{"formula": "n-butane (C4H10)", "case": "at 3 GPa", "xc": "HSE06+D3", "longest center-to-vertex distance in the H coordination polyhedron [Å]": 1.094, "volumetric strain [%]": -18.14}